Calculated properties

ZnIr2Se4 [Fd-3m, cubic] (T/K = 600) was studied in r²SCAN, where its phonon thermal conductivity equals 8.0 W/(m·K), its lattice thermal conductivity κ_pure of isotopically pure material equals 8.1 W/(m·K), its κL at 100 nm grain size equals 4.2 W/(m·K), its lattice thermal diffusivity αL equals 4.1 mm²/s, its volumetric specific heat at constant volume equals 1.97 MJ/(m³ K) and its heat-capacity-weighted relative anharmonic linewidth (% of phonon frequency) equals 2.2.
Within r2SCAN+rVV10, Nb3C2 [R-3m, rhombohedral] is found to have a spin polarization of the current (negative for minority spin) of 0.00 %, a r.m.s. velocity on the Fermi surface of 6.27 10⁵ m/s, a ħω_p (minimum over directions) of 4.78 eV, an electron mean free path–resistivity product λρ_0 of 12.3 10⁻¹⁶ Ω m², a product of bulk resistivity and mean free path along the most favourable axis of 10.4 10⁻¹⁶ Ω m² and a resistivity–mean free path product along the least favorable axis of 13.5 10⁻¹⁶ Ω m².